Calculations on ScSe2 (C2/m, no. 12) with r²SCAN yield a hull distance of 58 meV atom⁻¹, a cohesive energy of 4.61 eV per atom and a crystal density of 4.59 g cm⁻³.
Calculations on La2B4O9 (P-1, no. 2) with r²SCAN yield a hull distance of 5 meV atom⁻¹, a cohesive energy of 6.98 eV per atom and a crystal density of 4.98 g cm⁻³.
With r²SCAN+rVV10, we obtain for Pb6LaO7Cl (C2/m, no. 12) a hull distance of 3 meV atom⁻¹, a cohesive energy of 4.67 eV per atom, a crystal density of 8.27 g cm⁻³ and a DFT+SOC formation energy of -1.638 eV per atom.
Calculations on LiAc2HS3 (Immm, no. 71) with r²SCAN yield a hull distance of 50 meV atom⁻¹, a cohesive energy of 4.81 eV per atom, a crystal density of 6.17 g cm⁻³ and a DFT+SOC formation energy of -1.971 eV per atom.
Calculations on spinel MnCr2S4 (Fd-3m) with r²SCAN yield a hull distance of 0.0 meV atom⁻¹, a cohesive energy of 4.25 eV per atom and a crystal density of 3.70 g cm⁻³.
With r²SCAN, we obtain for K2NHS2O6 (C2/c, no. 15) a hull distance of 55 meV atom⁻¹, a cohesive energy of 4.16 eV per atom and a crystal density of 2.52 g cm⁻³. In experiments on it, the density is 2.515 g/cm³.
With r²SCAN+rVV10, we obtain for Rb3Tm2Cu4Br13 (Pn-3, no. 201) (remark: 4f levels left out) a hull distance of 10 meV atom⁻¹ and a crystal density of 4.85 g cm⁻³.
Calculations on Am(OH)2Cl (P21/m) with r²SCAN yield a hull distance of 0.0 meV atom⁻¹, a cohesive energy of 4.37 eV per atom, a crystal density of 6.91 g cm⁻³ and a DFT+SOC formation energy of -2.073 eV per atom.